Computed values

formula	space group	case	method	remark	result
ZnMg$_{4}$Ba(100) slab	Pmma	top layer Mg, then BaMgZn	r2SCAN meta-GGA	-	vacuum work function 3.13 eV
3R-ScCuO$_{2}$	-	-	HSE06 with independent particles, at long wavelengths	-	HSE06 independent-particle birefringence in the long-wavelength limit 0.152; n(0) (HSE06, IPA) 2.09
Zr$_{2}$SiN	R$\bar{3}$m	-	DFT-LDA	without LO-TO splitting	maximum zone-center phonon frequency (no LO-TO splitting) 545 cm⁻¹
Hf2Ta3Al6	Cmmm	-	optB88-vdW	-	calculated E$_{g}$ 0.00 eV
NiCa$_{2}$IO$_{6}$	P2$_{1}$/c	-	HSE06 hybrid DFT	-	calculated E$_{g}$ 0.13 eV
Pb$_{2}$CaRb$_{3}$F$_{9}$	P$\bar{3}$m1	-	r2SCAN meta-GGA	-	electron effective mass m* 1.40 m_e
Nb/InP(001) Schottky junction	-	-	r2SCAN meta-GGA	-	interfacial energy -0.58 J m⁻²
CaAlNi4	F-43m	on the lattice of CaMgNi4	HSE06 hybrid DFT	-	minimum optical phonon frequency ω$_{min}$ at the Γ point (imaginary modes negative) 112.3 cm⁻¹
Ag$_{2}$TlAsO$_{4}$	I$\bar{4}$2m	-	HSE06 hybrid DFT	-	calculated direct gap E$_{g}$^dir 3.23 eV; calculated band gap including spin-orbit coupling 2.94 eV; calculated SOC-corrected minimum direct gap 3.13 eV
Al$_{2}$Au$_{3}$NiZr$_{2}$	P3m1	-	r2SCAN meta-GGA	-	number of electrons in occupied 4d states per Zr atom 3.1; occupied Zr 4d band center relative to the Fermi level -2.74 eV; number of electrons in occupied 3d states per Ni atom 8.9; occupied Ni 3d band center relative to the Fermi level -2.08 eV; number of electrons in occupied 5d states per Au atom 9.5; occupied Au 5d band center relative to the Fermi level -5.86 eV
Hg$_{8}$Mg$_{3}$Sr$_{3}$	Immm	-	r2SCAN meta-GGA	-	incompressibility 44 GPa
Ru$_{4}$CrV$_{3}$	Pmmm	99Ru Mössbauer spectroscopy	r2SCAN meta-GGA	-	average Mössbauer isomer shift (IS) referenced to ruthenium metal 0.05 mm/s